Formula	Space group	Case	Method	Remark	Result
Zn$_3$O(SO$_4$)$_2$	P2$_1$/m, no. 11	free holes	HSE06+SOC	-	S (600 K, doping 1e+18 cm⁻³) 702 μV/K; S (600 K, doping 1e+19 cm⁻³) 504 μV/K; S (600 K, doping 1e+20 cm⁻³) 307 μV/K; S (600 K, doping 1e+21 cm⁻³) 120 μV/K
BaAl$_2$O$_4$	P6$_3$22, no. 182	free holes	HSE06+SOC	-	S (600 K, doping 1e+18 cm⁻³) 822 μV/K; S (600 K, doping 1e+19 cm⁻³) 624 μV/K; S (600 K, doping 1e+20 cm⁻³) 425 μV/K; S (600 K, doping 1e+21 cm⁻³) 224 μV/K
BiInO2	P63/mmc	holes	r2SCAN+SOC	The undoped crystal's own electrons and holes change the coefficient by 10 μV/K or more up to 10²¹ per cm³ at 300 K, up to 10²¹ at 600 K and up to 10²¹ at 900 K, and the second set's often at heavier doping and lower temperature too. Those values, of which some even have their sign reversed, hang on the overlap, and on giving electrons and holes the same relaxation time. r2SCAN can close a real gap	S (600 K, doping 1e+18 cm⁻³) 1 μV/K; S (600 K, doping 1e+19 cm⁻³) 1 μV/K; S (600 K, doping 1e+20 cm⁻³) 1 μV/K; S (600 K, doping 1e+21 cm⁻³) -1 μV/K
MgGa$_2$O$_4$	P4$_1$22, no. 91	n-type carriers	HSE06+SOC	-	S (600 K, doping 1e+18 cm⁻³) -431 μV/K; S (600 K, doping 1e+19 cm⁻³) -238 μV/K; S (600 K, doping 1e+20 cm⁻³) -84 μV/K
CdSiAsP	Cc, no. 9	free holes	r2SCAN+SOC	-	S (600 K, doping 1e+18 cm⁻³) 563 μV/K; S (600 K, doping 1e+19 cm⁻³) 372 μV/K; S (600 K, doping 1e+20 cm⁻³) 222 μV/K; S (600 K, doping 1e+21 cm⁻³) 118 μV/K
AcBr$_3$	P6$_3$/m, no. 176	n-type carriers	HSE06+SOC	-	S (600 K, doping 1e+18 cm⁻³) -542 μV/K; S (600 K, doping 1e+19 cm⁻³) -346 μV/K; S (600 K, doping 1e+20 cm⁻³) -162 μV/K; S (600 K, doping 1e+21 cm⁻³) -47 μV/K
SrCdGe	Pnma, no. 62	n-type carriers	HSE06+SOC	-	S (600 K, doping 1e+18 cm⁻³) -40 μV/K; S (600 K, doping 1e+19 cm⁻³) -43 μV/K; S (600 K, doping 1e+20 cm⁻³) -65 μV/K; S (600 K, doping 1e+21 cm⁻³) -70 μV/K
LiZnN	F-43m	electrons	HSE06+SOC	-	S (600 K, doping 1e+18 cm⁻³) -372 μV/K; S (600 K, doping 1e+19 cm⁻³) -186 μV/K; S (600 K, doping 1e+20 cm⁻³) -60 μV/K
Rb$_2$TiBr$_6$	Fm$\bar{3}$m, no. 225	free holes	HSE06+SOC	-	S (600 K, doping 1e+18 cm⁻³) 736 μV/K; S (600 K, doping 1e+19 cm⁻³) 538 μV/K; S (600 K, doping 1e+20 cm⁻³) 344 μV/K; S (600 K, doping 1e+21 cm⁻³) 167 μV/K
wurtzite-stannite Cu$_2$MgSiSe$_4$	-	free holes	r2SCAN+SOC	-	S (600 K, doping 1e+18 cm⁻³) 634 μV/K; S (600 K, doping 1e+19 cm⁻³) 437 μV/K; S (600 K, doping 1e+20 cm⁻³) 252 μV/K; S (600 K, doping 1e+21 cm⁻³) 123 μV/K
Zn$_3$Al$_2$Te$_6$	R3, no. 146	free holes	r2SCAN+SOC	-	S (600 K, doping 1e+18 cm⁻³) 605 μV/K; S (600 K, doping 1e+19 cm⁻³) 407 μV/K; S (600 K, doping 1e+20 cm⁻³) 215 μV/K; S (600 K, doping 1e+21 cm⁻³) 66 μV/K
BaSrNF	R3m, no. 160	n-type carriers	HSE06+SOC	-	S (600 K, doping 1e+18 cm⁻³) -534 μV/K; S (600 K, doping 1e+19 cm⁻³) -344 μV/K; S (600 K, doping 1e+20 cm⁻³) -201 μV/K; S (600 K, doping 1e+21 cm⁻³) -98 μV/K